According to rVV10, Co5GaAs (space group P4/mmm) has a magnetic moment of 0.65 μB/atom. At the the study of a defect (r²SCAN+rVV10, against HSE06's band edges) level, Bi on Te's site in Ge4TeSe3 (space group Pmn21) shows a defect's formation energy in mid-gap, under the growth that favours it of 1.29 eV and a defect's formation energy in mid-gap on its cheapest site, under the growth that favours it of 1.29 eV. At the DFT-r2SCAN level, Mn3GaC2 (space group P63/mmc) shows a reflectance (450 nm) of 51 %, a reflectance (550 nm) of 52 %, a reflectance (633 nm) of 54 % and a reflectance (650 nm) of 54 %. According to r²SCAN with spin-orbit coupling in second variation, Ca2MgMn2As2O2 (space group I4/mmm) has an anisotropy constant K in r2SCAN of 0.43 MJ/m³, an anisotropy energy per magnetic atom in r2SCAN of 0.194 meV and an orbital moment of the most magnetic atom in r2SCAN of 0.013 μB. At the r²SCAN+rVV10 level, a Rb_Ba center (5-fold site) in Ba3WO6 (space group C2/m, No. 12) (1 in every 12 substituted) shows a net spin moment of the cell of 0.985 μB and a largest spin moment on one atom of 0.126 μB. At the DFT-PBEsol level, half-Heusler YNiSb shows a formation energy of -0.95 eV/atom. According to DD-RSH-CAM, a N_O center in monoclinic Ba2BiSbO6 (8j, frac. coords. 0.03 0.27 0.3) has a transition level above valence band (+1/0) of 0.55 eV, a transition level below conduction band (+1/0) of 2.93 eV, a transition level above valence band (0/-1) of 1.13 eV and a transition level below conduction band (0/-1) of 2.35 eV. According to MACE-MPA-0 (machine-learned potential), Ce2Ru2Zn (space group Immm) has a lowest optical phonon at the zone centre (negative if imaginary) of 57.29 cm⁻¹. At the r²SCAN+U level, Sr2CrTaO6 (space group I4/m, No. 87) shows an electron mass (in the ab plane) of 0.46 m_e. According to DFT-PBEsol, InTaO4 (space group Cmmm) has a computed band gap of 2.44 eV. At the HSE06+SOC level, conduction-band electrons in ZrBeSi (space group P63/mmc, No. 194) shows a Seebeck coefficient at 600 K (doping 1e+18 per cm³) of -16 μV/K, a Seebeck coefficient at 600 K (doping 1e+19 per cm³) of -16 μV/K, a Seebeck coefficient at 600 K (doping 1e+20 per cm³) of -23 μV/K and a Seebeck coefficient at 600 K (doping 1e+21 per cm³) of -48 μV/K. According to DFT-r2SCAN, Na7US6 (space group R3, No. 146) has a sizes of spin moments (with spin-orbit coupling, U) of 1.10 μB.